Computed values

Compound; Space group; Theory; Result
monoclinic Co2Ta4Se13; C2/m, monoclinic; r2SCAN+rVV10; "E_exf 20.9 meV/Å^2; exfoliation energy E_exf (dispersion term omitted) 3.99 meV/Å^2"
rhombohedral CrBr3; R-3, rhombohedral; r2SCAN+U+rVV10; "E_exf 13.5 meV/Å^2; E_exf 59 meV atom⁻¹; depth of the monolayer valence band maximum below the vacuum level 7.12 eV; E_vac − E_CBM (monolayer) 4.83 eV"
CaPaBr6; C2/m; r2SCAN+rVV10; "E_exf 11.6 meV/Å^2; E_exf 69 meV atom⁻¹; depth of the monolayer valence band maximum below the vacuum level 5.45 eV"
tetragonal FeRuS2; P-4m2, tetragonal; r2SCAN+rVV10; "E_exf 25.9 meV/Å^2; E_exf 92 meV atom⁻¹; monolayer work function 4.57 eV; monolayer thickness between outermost atomic centers 2.56 angstrom; single-layer strain on separation from the parent crystal -0.6 %"
rhombohedral BiCO3; R-3m, rhombohedral; r2SCAN+rVV10; "E_exf 28.2 meV/Å^2; E_exf 62 meV atom⁻¹; depth of the monolayer valence band maximum below the vacuum level 5.64 eV"
BiCuO2; P21/m; r2SCAN+rVV10; "E_exf 40.5 meV/Å^2; E_exf 108 meV atom⁻¹; depth of the monolayer valence band maximum below the vacuum level 4.24 eV"
trigonal Mn2Ga2S5; P-3m1, trigonal; r2SCAN+rVV10; "E_exf 16.6 meV/Å^2; exfoliation energy E_exf (dispersion term omitted) 2.71 meV/Å^2"
2H-NbS2; P6_3/mmc, hexagonal; r2SCAN+rVV10; "E_exf 22.7 meV/Å^2; exfoliation energy E_exf (dispersion term omitted) 4.7 meV/Å^2"
CoSeO3·H2O; P21/c; r2SCAN+U+rVV10; "E_exf 15.8 meV/Å^2; E_exf 27 meV atom⁻¹; depth of the monolayer valence band maximum below the vacuum level 5.83 eV; E_vac − E_CBM (monolayer) 2.27 eV"
orthorhombic ZrTe3; Cmcm, orthorhombic; r2SCAN+rVV10; "E_exf 21.6 meV/Å^2; E_exf 63 meV atom⁻¹; exfoliation energy from a more stable stacking 23.7 meV/Å^2; N(EF) of the monolayer 0.32 per eV per atom; monolayer work function 5.10 eV"
1T-NiTe2; P-3m1; r2SCAN+rVV10; "E_exf 36.0 meV/Å^2; exfoliation energy E_exf (dispersion term omitted) 16.36 meV/Å^2"
trigonal Ti3SBr7; P3m1, trigonal; r2SCAN+U+rVV10; "E_exf 13.8 meV/Å^2; E_exf 60 meV atom⁻¹; vacuum level difference between the two sides of the monolayer 0.21 eV; monolayer total magnetic moment 3 μB per formula unit; monolayer thickness between outermost atomic centers 2.99 angstrom"